compound, symmetry, system, functional, remark, result
orthorhombic thallium triiodide (TlI3), "Pnma, orthorhombic", "(010) face, 6.2 Å film", DFT (PBEsol), -, surface ionization energy 6.06 eV
ScOCl, -, "Br substituting for Cl in a sheet, 1 in 8", r2SCAN meta-GGA, -, ionization potential 8.25 eV
tetragonal InGeSbO6, "P42nm, tetragonal", "(110) face, 2 O termination above O, from the bulk band edges", r2SCAN meta-GGA, -, surface ionization energy 8.03 eV
SnGeSSe, P21/m, "sheet, 2 layers", r²SCAN+rVV10, -, surface ionization energy 4.95 eV
LaCuTeS, P21/c, "(011) surface, ending in Te over La, from the bulk band edges", r2SCAN meta-GGA, -, surface ionization energy 3.96 eV
orthorhombic CaAg2SiSe4, "I222, orthorhombic", "(100) face, 7.0 Å film", r²SCAN+D3(BJ), -, surface ionization energy 5.70 eV
trigonal HgZnSeTe, "P3m1, trigonal", "(11-20) face, 10.7 Å film", DFT (PBEsol), -, surface ionization energy 5.12 eV
triclinic MnMo2F12, "P-1, triclinic", "(001) face, F termination above F and F, from the bulk band edges", r²SCAN+U+rVV10, -, surface ionization energy 7.71 eV
HZO (HfZrO4), "P21/c, monoclinic", "(11-1) face, O termination above HfZrO2, from the bulk band edges", r2SCAN meta-GGA, -, surface ionization energy 7.67 eV
monoclinic Ir3Si5, "P21/c, monoclinic", "(010) face, Si termination above a half layer of Ir2Si2 and 2 Ir, from the bulk band edges", r2SCAN meta-GGA, -, surface ionization energy 5.11 eV
monoclinic ZrGe2O6, "C2/c, monoclinic", (100) face, r2SCAN meta-GGA, -, surface ionization energy 8.40 eV
orthorhombic CsYbI3, "Pnma, orthorhombic", "(001) face, 16.6 Å film", HSE06 hybrid DFT, 4f levels left out, surface ionization energy 6.93 eV
trigonal SrCaVF6, "P-31c, trigonal", "(10-12) face, 2 F termination above F, from the bulk band edges", r²SCAN+U, -, surface ionization energy 3.87 eV
AgV(SO4)2, R-3, "(10-11) surface, ending in half a plane of VO2 over O, from the bulk band edges", r²SCAN+U, -, surface ionization energy 7.00 eV
CsIF, I4/mmm, "(110) surface, 12.3 Å film", HSE12, -, surface ionization energy 6.08 eV
monoclinic K17Fe5O16, "Cm, monoclinic", "(010) face, K termination above K and O, from the bulk band edges", r²SCAN+U, -, surface ionization energy 1.88 eV
trigonal CaIr2P2, "P3221, trigonal", "(0001) face, Ir termination above P, from the bulk band edges", HSE06 hybrid DFT, -, surface ionization energy 4.68 eV
boron oxide-I, -, "(10-10) face, BO (out of BO2) termination above BO, O, O, BO, B, BO2 and O, from the bulk band edges", r2SCAN meta-GGA, -, surface ionization energy 9.05 eV
monoclinic Rb2LiLa(BO3)2, "P21/c, monoclinic", "(10-2) face, Li termination above O, from the bulk band edges", HSE06 hybrid DFT, -, surface ionization energy 5.61 eV
monoclinic Cu2Al2Se3S, "C2, monoclinic", "(001) face, Cu termination above Se, from the bulk band edges", r2SCAN meta-GGA, -, surface ionization energy 5.20 eV
Hg2SSe, I-42d, "(110) surface, 6.4 Å film", DFT (PBEsol), -, surface ionization energy 5.39 eV
tetragonal barium zirconate (BaZrO3), "I4/mcm, tetragonal", (110) face, r2SCAN meta-GGA, -, surface ionization energy 4.31 eV
thortveitite-type zinc pyrovanadate, -, "(110) face, O termination above O and Zn, from the bulk band edges", HSE06 hybrid DFT, -, surface ionization energy 8.30 eV
monoclinic Y4SnTe4, "C2/m, monoclinic", "(010) face, 4.3 Å film", HSE06 hybrid DFT, -, surface ionization energy 4.75 eV